Simulation summary

rev-vdW-DF2 gives Y2BiO2 [No. 139] a unit cell volume (Z = 2) of 203.5 Å³.
LDA predicts that Y2ZrIr3 [No. 123] has a unit cell volume of 109.7 Å³ and a number of atoms in the cell of 6.
GGA-PBEsol gives P2S2Te [I4/mmm] a unit cell volume of 185.6 Å³ and a number of atoms in the cell of 10.
PET-OMat-S (machine-learned potential) predicts that CoNiSi4 [R-3m] has a unit cell volume (hexagonal axes) of 233.2 Å³ and a number of atoms in the cell of 18.
r²SCAN+rVV10 predicts that Eu(OH)Cl [No. 156] has a unit cell volume (4 atoms) of 69.20 Å³ and a volume per atom of 17.30 Å³.
GGA-PBEsol predicts that PtPdAgIn [No. 47] has a unit cell volume of 64.98 Å³ and a number of formula units Z of 1.
PET-OMat-S (machine-learned potential) gives tantalum carbide (TaC) [No. 194] a unit cell volume (4 atoms) of 52.79 Å³.
r²SCAN gives zinc telluride (ZnTe) [No. 87] a unit cell volume (Z = 8) of 543.4 Å³.
r²SCAN predicts that VNiAs [No. 62] has a unit cell volume of 158.8 Å³, a number of atoms in the cell of 12 and a volume per atom of 13.23 Å³.
rev-vdW-DF2 gives Lu2TeS2 [No. 166] a unit cell volume (hexagonal axes) of 403.4 Å³ and a number of formula units Z of 3.
r²SCAN gives Rh3Te8 [No. 148] a unit cell volume (hexagonal axes) of 826.0 Å³, a number of formula units Z of 3 and a volume per atom of 25.03 Å³.
MACE-MPA-0+D3(BJ) (machine-learned potential) predicts that SiGeN2O [No. 9] has a unit cell volume of 257.3 Å³ and a number of formula units Z of 4.
r²SCAN predicts that Nd2Ti2O5Se2 [No. 139] has a unit cell volume of 364.3 Å³ and a number of atoms in the cell of 22.
PET-OMAD-S (machine-learned potential) gives Ca4Al2N [No. 141] a unit cell volume (Z = 4) of 650.5 Å³.
r²SCAN gives Rb2CeTe3O12 [R-3m] a unit cell volume (hexagonal axes) of 876.4 Å³ and a number of formula units Z of 3.
r²SCAN predicts that Zr2PtIrSi2 [No. 31] has a unit cell volume (Z = 2) of 194.3 Å³.
HSE gives ScP2 [No. 191] a unit cell volume of 49.66 Å³ and a number of formula units Z of 1.
GGA-PBEsol predicts that MgSnSi2O6 [No. 15] has a unit cell volume of 530.9 Å³, a number of atoms in the cell of 40 and a volume per atom of 13.27 Å³.
vdW-DF3-opt1 predicts that In2HfSiO7 [Cm] has a unit cell volume (Z = 2) of 296.7 Å³ and a volume per atom of 13.48 Å³.
HSE gives K2SiC [No. 227] a unit cell volume of 4257 Å³, a number of formula units Z of 32 and a volume per atom of 33.26 Å³.
GGA-PBEsol predicts that HfNbC [No. 160] has a unit cell volume (hexagonal axes) of 133.5 Å³ and a number of formula units Z of 3.
r²SCAN gives Sc3MnZn2 [P4/mmm] a unit cell volume (Z = 1) of 112.8 Å³.
PET-MAD-S 1.6 (machine-learned potential) predicts that Nb2Mo2CP3 [No. 156] has a unit cell volume of 112.1 Å³, a number of formula units Z of 1 and a volume per atom of 14.02 Å³.
LDA gives Mg4RhAg [No. 123] a unit cell volume of 102.8 Å³ and a number of atoms in the cell of 6.